Calculated properties

Ca₅Se₄Te (I4/m), (001)-plane biaxial strain: -1%
functional: DFT-r2SCAN
lowest optical-branch frequency at the BZ center (negative for an imaginary mode): 78.46 cm⁻¹
average electronic part of the relative permittivity: 5.300
n_avg (long-wavelength limit, mean over directions): 2.302
optical birefringence (extraordinary minus ordinary): -0.007

Zn₅S₂Se₂Te (R3m)
functional: r2SCAN+D3(BJ)
lowest optical-branch frequency at the BZ center (negative for an imaginary mode): 35.67 cm⁻¹

Ta₂Hf₅ (C2/m)
functional: SevenNet-0 (machine-learned potential)
lowest optical-branch frequency at the BZ center (negative for an imaginary mode): 52.04 cm⁻¹

K₄TeSe (P4/mmm), in the unit cell of Rb₄TeSe
functional: DFT-PBEsol
lowest optical-branch frequency at the BZ center (negative for an imaginary mode): 51.62 cm⁻¹

In₅As₄Sb (R3m), at p = 1.5 GPa
functional: DFT-PBEsol
lowest optical-branch frequency at the BZ center (negative for an imaginary mode): 25.47 cm⁻¹

Ti₄Ga₂CN (P3̄m1)
functional: PET-MAD-S 1.6 (machine-learned potential)
lowest optical-branch frequency at the BZ center (negative for an imaginary mode): 94.56 cm⁻¹

Ir₆CdAl₅ (Cmmm)
functional: PET-MAD-S 1.6 (machine-learned potential)
lowest optical-branch frequency at the BZ center (negative for an imaginary mode): 84.90 cm⁻¹

ZnCd₅S₂Te₄ (P3m1)
functional: PET-MAD-S 1.6 (machine-learned potential)
lowest optical-branch frequency at the BZ center (negative for an imaginary mode): 20.53 cm⁻¹
lattice thermal conductivity at 300 K, averaged over x, y and z: 2.848 W/m-K
κ_L (⊥ c, 300 K): 3.008 W/m-K
κ_ph ∥ c at 300 K: 2.527 W/m-K
mean phonon thermal conductivity κ_ph at 300 K, excluding phonon-isotope scattering: 2.892 W/m-K

Rh₂AgZn₃ (P4/mmm)
functional: SevenNet-l3i5 (machine-learned potential)
lowest optical-branch frequency at the BZ center (negative for an imaginary mode): 73.71 cm⁻¹

Mg₂SnSe₄ (Fd3̄m)
functional: MACE-MPA-0 (machine-learned potential)
lowest optical-branch frequency at the BZ center (negative for an imaginary mode): 51.08 cm⁻¹

2H-TaS2 (P63/mmc), +3% uniaxial strain along [11-20]
functional: rVV10
lowest optical-branch frequency at the BZ center (negative for an imaginary mode): 24.12 cm⁻¹

V₂Sn (I4/mmm), at p = 9 GPa
functional: rVV10
lowest optical-branch frequency at the BZ center (negative for an imaginary mode): 189.7 cm⁻¹